First-principles data

## orthorhombic Cu3Er2RbS5 (space group Cmcm)
r²SCAN results
lattice vibrational free energy at 50 K: 30 meV/atom
lattice vibrational free energy at 100 K: 26 meV/atom
lattice vibrational free energy at 200 K: 4 meV/atom
lattice vibrational free energy at 298 K: -27 meV/atom
lattice vibrational free energy at 600 K: -168 meV/atom
lattice vibrational free energy at 1000 K: -413 meV/atom

## orthorhombic HoAsSe (space group Pnma)
r²SCAN results
lattice vibrational free energy at 50 K: 25 meV/atom
lattice vibrational free energy at 100 K: 20 meV/atom
lattice vibrational free energy at 200 K: -2 meV/atom
lattice vibrational free energy at 298 K: -35 meV/atom
lattice vibrational free energy at 600 K: -182 meV/atom
lattice vibrational free energy at 1000 K: -436 meV/atom

## orthorhombic Rh2S3 (space group Pbcn)
r²SCAN results
lattice vibrational free energy at 50 K: 51 meV/atom
lattice vibrational free energy at 100 K: 50 meV/atom
lattice vibrational free energy at 200 K: 40 meV/atom
lattice vibrational free energy at 298 K: 22 meV/atom
lattice vibrational free energy at 600 K: -75 meV/atom
lattice vibrational free energy at 1000 K: -260 meV/atom

## tetragonal SrTe2 (space group I4/mcm)
r²SCAN+rVV10 results
lattice vibrational free energy at 50 K: 16 meV/atom
lattice vibrational free energy at 100 K: 8 meV/atom
lattice vibrational free energy at 200 K: -23 meV/atom
lattice vibrational free energy at 298 K: -66 meV/atom
lattice vibrational free energy at 600 K: -242 meV/atom
lattice vibrational free energy at 1000 K: -536 meV/atom

## monoclinic HfMg2O4 (space group C2/m)
r²SCAN results
lattice vibrational free energy at 50 K: 71 meV/atom
lattice vibrational free energy at 100 K: 70 meV/atom
lattice vibrational free energy at 200 K: 62 meV/atom
lattice vibrational free energy at 298 K: 48 meV/atom
lattice vibrational free energy at 600 K: -31 meV/atom
lattice vibrational free energy at 1000 K: -190 meV/atom

## orthorhombic CrZn2MgN4 (space group Pmn2_1)
r²SCAN results
lattice vibrational free energy at 50 K: 75 meV/atom
lattice vibrational free energy at 100 K: 74 meV/atom
lattice vibrational free energy at 200 K: 66 meV/atom
lattice vibrational free energy at 298 K: 51 meV/atom
lattice vibrational free energy at 600 K: -28 meV/atom
lattice vibrational free energy at 1000 K: -186 meV/atom

## hexagonal ZrMn2Ba3O9 (space group P6_3/mmc)
r²SCAN+U results
lattice vibrational free energy at 50 K: 60 meV/atom
lattice vibrational free energy at 100 K: 59 meV/atom
lattice vibrational free energy at 200 K: 48 meV/atom
lattice vibrational free energy at 298 K: 30 meV/atom
lattice vibrational free energy at 600 K: -63 meV/atom
lattice vibrational free energy at 1000 K: -242 meV/atom

## hexagonal TlPdEr (space group P-62m)
r²SCAN results
lattice vibrational free energy at 50 K: 16 meV/atom
lattice vibrational free energy at 100 K: 8 meV/atom
lattice vibrational free energy at 200 K: -24 meV/atom
lattice vibrational free energy at 298 K: -67 meV/atom
lattice vibrational free energy at 600 K: -245 meV/atom
lattice vibrational free energy at 1000 K: -540 meV/atom

## triclinic NiZnF4 (space group P-1)
r²SCAN+U results
lattice vibrational free energy at 50 K: 50 meV/atom
lattice vibrational free energy at 100 K: 48 meV/atom
lattice vibrational free energy at 200 K: 36 meV/atom
lattice vibrational free energy at 298 K: 15 meV/atom
lattice vibrational free energy at 600 K: -89 meV/atom
lattice vibrational free energy at 1000 K: -284 meV/atom

## MnB2S4O16 (space group P21/c)
r²SCAN+U results
lattice vibrational free energy at 50 K: 108 meV/atom
lattice vibrational free energy at 100 K: 106 meV/atom
lattice vibrational free energy at 200 K: 98 meV/atom
lattice vibrational free energy at 298 K: 85 meV/atom
lattice vibrational free energy at 600 K: 17 meV/atom
lattice vibrational free energy at 1000 K: -122 meV/atom

## tetragonal V4SrFr2O12 (space group P4/mmm)
r²SCAN+U results
lattice vibrational free energy at 50 K: 66 meV/atom
lattice vibrational free energy at 100 K: 62 meV/atom
lattice vibrational free energy at 200 K: 47 meV/atom
lattice vibrational free energy at 298 K: 24 meV/atom
lattice vibrational free energy at 600 K: -82 meV/atom
lattice vibrational free energy at 1000 K: -277 meV/atom

## orthorhombic CuDyPbSe3 (space group Pnma)
r²SCAN results
lattice vibrational free energy at 50 K: 19 meV/atom
lattice vibrational free energy at 100 K: 11 meV/atom
lattice vibrational free energy at 200 K: -18 meV/atom
lattice vibrational free energy at 298 K: -59 meV/atom
lattice vibrational free energy at 600 K: -228 meV/atom
lattice vibrational free energy at 1000 K: -513 meV/atom